Computed values

Zn2Ge2PAs3 [P1] (ordered variant in C2) was studied in HSE06 hybrid DFT, where its calculated band gap equals 1.38 eV. SnNp3K2S8 [R3m] was studied in r²SCAN+rVV10, where its electron density of states mass equals 12 m_e, its effective density of conduction states at 300 K equals 1e+21 per cm³, its distance to the next conduction band of its spin equals 0.03 eV, its hole mass equals 7.1 m_e, its hole density of states mass equals 5.1 m_e and its effective density of valence states at 300 K equals 2.9e+20 per cm³.